Simulation summary

SnSc$_2$Te (R3m) by r²SCAN (remark: doubtful) -> electrical resistivity at 300 K 42 μΩ cm
CrP$_2$O$_6$ (C2/c) by r2SCAN+U -> shear modulus G 26.4 GPa, modulus of elasticity 67.1 GPa, Poisson's ratio (μ) 0.27, calculated density 3.03 g/cm3, bulk modulus 38.7 GPa, universal anisotropic index 4.5
FeRhCu2 (I-4m2) by r2SCAN + spin-orbit coupling -> spin part of the magnetisation 0.92 T
AgPSe3 (C2/m), electrons by r2SCAN + spin-orbit coupling (remark: The undoped crystal's own electrons and holes change the coefficient by 10 μV/K or more up to 10¹⁹ per cm³ at 900 K, and the second set's often at heavier doping and lower temperature too. Those values hang on the gap, and on giving electrons and holes the same relaxation time. r2SCAN usually makes a gap too narrow. HSE06 gives these bands a gap of 1.53 eV) -> thermopower S with 1e+18 carriers/cm³ at 300 K -557 μV/K, thermopower S with 1e+19 carriers/cm³ at 300 K -362 μV/K, thermopower S with 1e+20 carriers/cm³ at 300 K -193 μV/K, thermopower S with 1e+21 carriers/cm³ at 300 K -80 μV/K
FeCoScGe$_2$ (I-4m2) by r2SCAN+rVV10 -> V/N 15 Å³ per atom
2L-PdSe$_2$ by r2SCAN+rVV10 -> normal traction–separation stiffness 76.1 GPa/nm, tangential stiffness 26.6 GPa/nm, van der Waals gap (nucleus to nucleus) 2.421 angstrom
hexagonal Ru(0001)/rhombohedral Sr$_2$NI(10-14) contact, lattice match 2 by r2SCAN+rVV10 with HSE06 band edges (remark: this method failed a lab check: a barrier's change between two metals on one substrate) -> φ$_{Bn}$ 1.33 eV, φ$_{Bp}$ 1.47 eV
YbLa$_3$O$_4$Se$_3$ (Amm2) by r²SCAN -> V/N 20 Å³ per atom
IrTiSrO$_6$ (P312) by r2SCAN and HSE06 -> electronic part of the relative permittivity (ε$_{el}$) 5.26, ε$_{ion}$ 21.1, refractive index 2.29, double refraction 0.626, sub-bandgap reflectance 0.154, α$_e$ 17.3 Å³ per formula unit
Ni$_3$Pt$_3$Ti$_2$ (Pmmm), +0.5% strain applied along the [010] axis by r²SCAN -> unit-cell parameter a 3.710 angstrom, cell length b 3.815 angstrom, length of lattice vector c 7.551 angstrom, calculated density 13.32 g/cm3, mean nearest-neighbor separation 2.615 angstrom, d$_{min}$(Pt–first shell) 2.598 angstrom
CuCo$_2$Hf$_2$MgSb$_3$ (P3m1) by r²SCAN -> shear modulus G 74 GPa, modulus of elasticity 184 GPa
SnP$_2$S$_7$ (Aea2) by r2SCAN+rVV10 -> E$_f$ -0.3 eV/atom
Zr3ZnN (Pm-3m), on the lattice of Ti3ZnN by HISS+SOC -> average DOS within approximately ±0.2 eV of the Fermi level 0.260 states/eV per atom
Ge$_4$Se$_3$S (Cm) by BEEF-vdW -> E$_f$ -0.2 eV/atom
GaPd$_4$Sr$_2$As$_3$ (P-4m2) by r²SCAN -> V$_{zz}$(Sr) -1.53 ×10²¹ V/m², asymmetry parameter of the electric field gradient at Sr 0.60, Sr quadrupolar coupling magnitude 11.3 MHz, highest ν$_{NQR}$(Sr) 1.82 MHz, V$_{zz}$(Ga) -5.41 ×10²¹ V/m², asymmetry parameter of the electric field gradient at Ga 0.00
BiCaBaBr (R-3m) by PET-OMat-S (machine-learned potential) -> V/N 41 Å³ per atom
Ag2Au8In (C2/m) by r²SCAN -> interband part of Im ε(ω) at a photon energy of 3 eV 7.1, interband part of Im ε(ω) at a photon energy of 5 eV 4.3
GaInY$_4$O (Cmcm) by r²SCAN -> Bader volume averaged over Y sites 18.0 Å3, Bader volume averaged over In sites 44.3 Å3, Bader volume averaged over Ga sites 40.1 Å3, Bader volume averaged over O sites 13.3 Å3
IrY$_3$ (Pnma), (010) face, 13.8 Å thin film by r2SCAN+SOC -> vacuum work function 2.8 eV
Ba(110) on N-ended Ta2N(0001) (ε-Fe2N structure) by r2SCAN+rVV10 -> work of separation W$_{sep}$ 1.96 J m-2, W$_{ad}$ (capped at 2γ_metal) 0.80 J m-2, equilibrium wetting angle θ$_{eq}$ 0 degrees, interfacial distance 2.04 angstrom
AlGa$_2$InAs$_4$ (Amm2), -2% strain applied along the [100] axis by HSE06 -> calculated minimum vertical band gap 1.079 eV, elastic strain energy 3.365 meV per atom, uniaxial stress σ (positive in tension) -2.241 GPa
HfSrP$_2$ (R-3m) by r²SCAN -> calculated density 5.99 g/cm3, formation energy ΔE$_{cp}$ relative to the most competing phases -57 meV per atom, cohesive energy 5.13 eV/atom, D(E$_F$) 0.09 per eV per atom
Ga$_3$Cs (I-4m2) by r²SCAN -> average Bader charge of Cs 0.67 e, average Bader charge of Ga -0.22 e
Pu$_2$ThO$_6$ (P-3m1) by HSE06 -> calculated band gap 2.2 eV